Simulation summary

Task: estimate the r2SCAN+rVV10 result for Sn-119 Moessbauer spectrometry of orthorhombic KIn2Sn2Br7 in Imm2, No. 44.
Answer: isomer shift against CaSnO3 or SnO2 (Sn) 3.78 mm/s, quadrupole splitting (Sn) 0.75 mm/s, field gradient Vzz (Sn) -8.37 ×10²¹ V/m² and field gradient's asymmetry (Sn) 0.72

Task: estimate the r2SCAN result for Sn-119 Moessbauer spectrometry of monoclinic AgAu6Sn2 in C2/m, No. 12.
Answer: isomer shift against CaSnO3 or SnO2 (Sn) 2.50 mm/s, quadrupole splitting (Sn) -1.03 mm/s, field gradient Vzz (Sn) 12.1 ×10²¹ V/m² and field gradient's asymmetry (Sn) 0.37

Q: What does r2SCAN give for Sn-119 Moessbauer spectrometry of orthorhombic MgRh3Sn2 in Cmmm, No. 65?
A: The isomer shift against CaSnO3 or SnO2 (Sn) is 1.32 mm/s, the quadrupole splitting (Sn) is 0.19 mm/s, the field gradient Vzz (Sn) is -2.33 ×10²¹ V/m² and the field gradient's asymmetry (Sn) is 0.05.

Q: What does r2SCAN give for Sn-119 Moessbauer spectrometry of orthorhombic La12Pd5Sn in Immm, No. 71?
A: The isomer shift against CaSnO3 or SnO2 (Sn) is 1.82 mm/s, the quadrupole splitting (Sn) is -0.52 mm/s, the field gradient Vzz (Sn) is 5.67 ×10²¹ V/m² and the field gradient's asymmetry (Sn) is 0.82.

Task: estimate the r2SCAN+rVV10 result for Sn-119 Moessbauer spectrometry of orthorhombic ZrSnTe3 in Pnma, No. 62.
Answer: isomer shift against CaSnO3 or SnO2 (Sn) 3.26 mm/s, quadrupole splitting (Sn) 0.64 mm/s, field gradient Vzz (Sn) -7.18 ×10²¹ V/m² and field gradient's asymmetry (Sn) 0.67

Task: estimate the r2SCAN result for Sn-119 Moessbauer spectrometry of rhombohedral MgPd3Sn3 in R-3, No. 148.
Answer: isomer shift against CaSnO3 or SnO2 (Sn) 1.85 mm/s, quadrupole splitting (Sn) 1.26 mm/s, field gradient Vzz (Sn) -14.4 ×10²¹ V/m² and field gradient's asymmetry (Sn) 0.55

Task: estimate the r2SCAN result for Sn-119 Moessbauer spectrometry of hexagonal Mg15Sn in P-6m2, No. 187.
Answer: isomer shift against CaSnO3 or SnO2 (Sn) 2.28 mm/s, quadrupole splitting (Sn) -0.28 mm/s, field gradient Vzz (Sn) 3.32 ×10²¹ V/m² and field gradient's asymmetry (Sn) 0.00

Q: What does r2SCAN give for Sn-119 Moessbauer spectrometry of tetragonal Ca2InSn in P4/mmm, No. 123?
A: The isomer shift against CaSnO3 or SnO2 (Sn) is 2.03 mm/s, the quadrupole splitting (Sn) is 1.71 mm/s, the field gradient Vzz (Sn) is -20.6 ×10²¹ V/m² and the field gradient's asymmetry (Sn) is 0.00.

Q: What does r2SCAN give for Sn-119 Moessbauer spectrometry of orthorhombic CaRhSn2 in Cmcm, No. 63?
A: The isomer shift against CaSnO3 or SnO2 (Sn) is 1.84 mm/s, the quadrupole splitting (Sn) is -1.20 mm/s, the field gradient Vzz (Sn) is 14.3 ×10²¹ V/m² and the field gradient's asymmetry (Sn) is 0.31.

Task: estimate the r2SCAN result for Sn-119 Moessbauer spectrometry of triclinic NaCeSn2Cl8 in P-1, No. 2.
Answer: isomer shift against CaSnO3 or SnO2 (Sn) 4.12 mm/s, quadrupole splitting (Sn) 0.90 mm/s, field gradient Vzz (Sn) -10.8 ×10²¹ V/m² and field gradient's asymmetry (Sn) 0.16

Q: What does r2SCAN give for Sn-119 Moessbauer spectrometry of tetragonal Hf2Rh9Sn in P4/mmm, No. 123?
A: The isomer shift against CaSnO3 or SnO2 (Sn) is 1.51 mm/s, the quadrupole splitting (Sn) is -0.09 mm/s, the field gradient Vzz (Sn) is 1.12 ×10²¹ V/m² and the field gradient's asymmetry (Sn) is 0.00.

Q: What does r2SCAN give for Sn-119 Moessbauer spectrometry of orthorhombic SnB4S7 in Pmn21, No. 31?
A: The isomer shift against CaSnO3 or SnO2 (Sn) is 3.69 mm/s, the quadrupole splitting (Sn) is 0.81 mm/s, the field gradient Vzz (Sn) is -9.63 ×10²¹ V/m² and the field gradient's asymmetry (Sn) is 0.28.

Task: estimate the r2SCAN result for Sn-119 Moessbauer spectrometry of orthorhombic BaSr2Al2Sn2 in Immm, No. 71.
Answer: isomer shift against CaSnO3 or SnO2 (Sn) 1.83 mm/s, quadrupole splitting (Sn) -0.47 mm/s, field gradient Vzz (Sn) 5.24 ×10²¹ V/m² and field gradient's asymmetry (Sn) 0.73

Q: What does r2SCAN give for Sn-119 Moessbauer spectrometry of hexagonal Zr6SnSb2 in P-62m, No. 189?
A: The isomer shift against CaSnO3 or SnO2 (Sn) is 1.73 mm/s, the quadrupole splitting (Sn) is 0.85 mm/s, the field gradient Vzz (Sn) is -10.3 ×10²¹ V/m² and the field gradient's asymmetry (Sn) is 0.00.

Task: estimate the r2SCAN+rVV10 result for Sn-119 Moessbauer spectrometry of trigonal Sn2GeBr6 in P-3m1, No. 164.
Answer: isomer shift against CaSnO3 or SnO2 (Sn) 4.27 mm/s, quadrupole splitting (Sn) -0.07 mm/s, field gradient Vzz (Sn) 0.85 ×10²¹ V/m² and field gradient's asymmetry (Sn) 0.00

Q: What does r2SCAN+rVV10 give for the 119Sn Mössbauer spectrum of SnSi2Te6 in C2/c?
A: The isomer shift against CaSnO3 or SnO2 (Sn) is 3.43 mm/s, the quadrupole splitting (Sn) is 0.61 mm/s, the field gradient Vzz (Sn) is -7.35 ×10²¹ V/m² and the field gradient's asymmetry (Sn) is 0.18.

Q: What does r2SCAN give for Sn-119 Moessbauer spectrometry of orthorhombic Mg2Ag7Sn2Bi in Cmmm, No. 65?
A: The isomer shift against CaSnO3 or SnO2 (Sn) is 2.10 mm/s, the quadrupole splitting (Sn) is -0.49 mm/s, the field gradient Vzz (Sn) is 5.24 ×10²¹ V/m² and the field gradient's asymmetry (Sn) is 0.89.

Task: estimate the r2SCAN result for Sn-119 Moessbauer spectrometry of tetragonal Mg4In4Sn in I4/mmm, No. 139.
Answer: isomer shift against CaSnO3 or SnO2 (Sn) 2.45 mm/s, quadrupole splitting (Sn) 0.91 mm/s, field gradient Vzz (Sn) -11.0 ×10²¹ V/m² and field gradient's asymmetry (Sn) 0.00